compound; space group; system; method; result
Ir2TaScCa(100); I-4m2; 8.7 Å film; LDA; calculated band gap 0.00 eV
La7AsBr12; R-3; -; HSE06; calculated band gap 0.00 eV
TiIn2O5(100); Pnma; O termination above In, O, O and InTi; r2SCAN; calculated gap at face 1.96 eV
SnK2Cl6(011); P2_1/c; KCl termination above 4 Cl, from the bulk band edges; r²SCAN+rVV10; surface electron affinity 4.19 eV
GaGeI; Cmcm; -; r²SCAN+rVV10; "nearest neighbours (Ga–Ge) 2.44 Å; nearest neighbours (Ga–I) 2.72 Å"
Cr5Te6Se2; C2/m; -; r2SCAN; energy of formation -0.53 eV per atom
CrPd3S4; P-43m; -; r2SCAN; "mean Bader charge (Pd) 0.27 e; mean Bader charge (Cr) 1.20 e; mean Bader charge (S) -0.51 e"
gallium arsenide–Al0.9375Ga0.0625As0.875P0.125 heterointerface, pseudomorphic on GaAs(001); -; -; HSE06+SOC; "electron barrier from the first layer into the second 0.0658 eV; hole barrier from the first layer into the second 0.594 eV; calculated first layer's gap 1.30 eV; calculated second layer's gap 1.96 eV"